Compound  Symmetry  Case  Functional  Remark  Result
K2TlPO4  Imm2, #44  -  HLE17  doubtful  directionally averaged hole effective mass (harmonic mean) 1.744 m0
MgCd3S2Se2  Pm  -  LDA  -  directionally averaged hole effective mass (harmonic mean) 0.265 m0
Rb2Cu2SSe  Amm2, #38  -  HSE06  -  directionally averaged hole effective mass (harmonic mean) 0.737 m0
LaAlCO  P63mc, #186  -  PBEsol  -  directionally averaged hole effective mass (harmonic mean) 1.392 m0; VRH shear modulus G 69.12 GPa; Hill-averaged Young's modulus 177.4 GPa; elastic stiffness constant C11 215.6 GPa; elastic stiffness constant C12 91.89 GPa
MgAs2O6  P-31m  -  PBEsol  doubtful: two programs disagree under PBEsol  directionally averaged hole effective mass (harmonic mean) 2.978 m0
GeI3F  Pnma, #62  at 4.5 GPa  r²SCAN+SOC  -  directionally averaged hole effective mass (harmonic mean) 0.628 m0
Sr2ZrSnO6  Fm-3m, #225  -  r²SCAN+rVV10  doubtful  directionally averaged hole effective mass (harmonic mean) 1.218 m0
Ca3PtO4  I4/mmm, #139  -  PBEsol  doubtful  directionally averaged hole effective mass (harmonic mean) 1.750 m0